WMoRu5Co (No. 38), neutral ruthenium-site vacancy (site 1 of 3), 32-atom simulation cell
functional: r2SCAN
mean outward shift of the defect site's first shell of neighbours: -0.019 Å
largest shift of a host atom: 0.070 Å

Hf2GeAs3 (P-4m2), neutral Ge vacancy, 24-atom cell
functional: r2SCAN
mean outward shift of the defect site's first shell of neighbours: -0.039 Å
largest shift of a host atom: 0.110 Å

AgSnBi (No. 166), neutral tin-site vacancy, 24-atom simulation cell
functional: r2SCAN
mean outward shift of the defect site's first shell of neighbours: -0.167 Å
largest shift of a host atom: 0.312 Å

CaIr2Ge2 (No. 139), neutral germanium-site vacancy, 25-atom simulation cell
functional: r2SCAN
mean outward shift of the defect site's first shell of neighbours: -0.059 Å
largest shift of a host atom: 0.111 Å

Zr2TiMnS6 (No. 146), neutral zirconium-site vacancy (site 1 of 2), 30-atom simulation cell
functional: PBEsol
mean outward shift of the defect site's first shell of neighbours: -0.034 Å
largest shift of a host atom: 0.274 Å

Ni3InSnSe2 (No. 166), neutral tin-site vacancy, 28-atom simulation cell
functional: r2SCAN
mean outward shift of the defect site's first shell of neighbours: 0.099 Å
largest shift of a host atom: 0.142 Å

Sr6PtBi2 (No. 189), neutral platinum antisite on the bismuth site, 27-atom simulation cell
functional: r2SCAN
mean outward shift of the defect site's first shell of neighbours: -0.142 Å
largest shift of a host atom: 0.225 Å

ordered Hf0.25Zr0.75P (No. 221), neutral phosphorus antisite on the hafnium site, 32-atom simulation cell
functional: r2SCAN
mean outward shift of the defect site's first shell of neighbours: -0.172 Å
largest shift of a host atom: 0.172 Å

MgPt4PdSb (No. 123), neutral antimony antisite on the palladium site, 28-atom simulation cell
functional: r2SCAN
mean outward shift of the defect site's first shell of neighbours: 0.031 Å
largest shift of a host atom: 0.155 Å

NaRhSe2 (No. 166), neutral rhodium antisite on the sodium site, 28-atom simulation cell
functional: r2SCAN
mean outward shift of the defect site's first shell of neighbours: -0.124 Å
largest shift of a host atom: 0.155 Å

Ba2Ta2O7 (No. 12), neutral oxygen-site vacancy (site 1 of 3), 33-atom simulation cell
functional: HSE06
mean outward shift of the defect site's first shell of neighbours: -0.294 Å
largest shift of a host atom: 0.508 Å

MnCoGe (No. 157), neutral germanium-site vacancy (next to 3 Co and 6 Mn), 27-atom simulation cell
functional: PBEsol
mean outward shift of the defect site's first shell of neighbours: -0.165 Å
largest shift of a host atom: 0.357 Å

Ti2PdSi2 (No. 127), neutral silicon-site vacancy, 30-atom simulation cell
functional: r2SCAN
mean outward shift of the defect site's first shell of neighbours: -0.035 Å
largest shift of a host atom: 0.134 Å

Ba3Ru2NiO9 (No. 164), neutral nickel antisite on the ruthenium site, 30-atom simulation cell
functional: r2SCAN
remark: not the ground state
mean outward shift of the defect site's first shell of neighbours: 0.065 Å
largest shift of a host atom: 0.097 Å

NaLiNb2Se4 (P-3m1), neutral Nb vacancy, 32-atom cell
functional: r2SCAN
mean outward shift of the defect site's first shell of neighbours: 0.008 Å
largest shift of a host atom: 0.155 Å

Hf4TiCN4 (I4/m), neutral Ti-on-Hf antisite, 30-atom cell
functional: r2SCAN
mean outward shift of the defect site's first shell of neighbours: -0.010 Å
largest shift of a host atom: 0.068 Å

TiNbWAl (F-43m), neutral Ti-on-W antisite, 32-atom cell
functional: r2SCAN
mean outward shift of the defect site's first shell of neighbours: 0.025 Å
largest shift of a host atom: 0.030 Å

NaPdPS4 (No. 69), neutral sulfur-site vacancy, 28-atom simulation cell
functional: r2SCAN
mean outward shift of the defect site's first shell of neighbours: -0.098 Å
largest shift of a host atom: 0.370 Å

CuIn4AlO8 (No. 216), neutral copper antisite on the indium site, 28-atom simulation cell
functional: r2SCAN
mean outward shift of the defect site's first shell of neighbours: 0.010 Å
largest shift of a host atom: 0.121 Å

HfTiSi2O8 (P3), neutral O vacancy (site 4 of 4), 36-atom cell
functional: r2SCAN
mean outward shift of the defect site's first shell of neighbours: -0.283 Å
largest shift of a host atom: 0.390 Å

MgZn5Se2Te4 (No. 156), neutral magnesium antisite on the selenium site (site 2 of 2), 36-atom simulation cell
functional: r2SCAN
mean outward shift of the defect site's first shell of neighbours: 0.175 Å
largest shift of a host atom: 0.204 Å

Mg2Au2Ag (P4/mbm), neutral Mg-on-Ag antisite, 30-atom cell
functional: r2SCAN
mean outward shift of the defect site's first shell of neighbours: 0.056 Å
largest shift of a host atom: 0.155 Å

MgIn2SnO6 (No. 146), neutral magnesium antisite on the tin site, 40-atom simulation cell
functional: r2SCAN
mean outward shift of the defect site's first shell of neighbours: 0.014 Å
largest shift of a host atom: 0.106 Å

CdHg2Zn3Se6 (No. 25), neutral selenium-site vacancy (site 5 of 6), 24-atom simulation cell
functional: r2SCAN
mean outward shift of the defect site's first shell of neighbours: -0.186 Å
largest shift of a host atom: 1.796 Å

Ba2SrPd4Sn3 (No. 115), neutral palladium-site vacancy (site 3 of 3), 30-atom simulation cell
functional: PBEsol
mean outward shift of the defect site's first shell of neighbours: -0.092 Å
largest shift of a host atom: 0.340 Å

Pd6AuSn12 (No. 148), neutral tin-site vacancy (4-fold site), 38-atom simulation cell
functional: r2SCAN
mean outward shift of the defect site's first shell of neighbours: 0.105 Å
largest shift of a host atom: 0.266 Å

Sr4BiTe2Br (I4/mmm), neutral Br-on-Te antisite, 32-atom cell
functional: r2SCAN
mean outward shift of the defect site's first shell of neighbours: 0.055 Å
largest shift of a host atom: 0.086 Å

Rh3Pt (No. 221), neutral platinum-site vacancy, 32-atom simulation cell
functional: r2SCAN
mean outward shift of the defect site's first shell of neighbours: -0.040 Å
largest shift of a host atom: 0.040 Å